DFT results

* orthorhombic LaZnGa2 (No. 63): MACE-MPA-0 (machine-learned potential) enthalpy of formation -0.50 eV atom⁻¹
* orthorhombic Cu2PtSi (No. 63): r²SCAN enthalpy of formation -0.26 eV atom⁻¹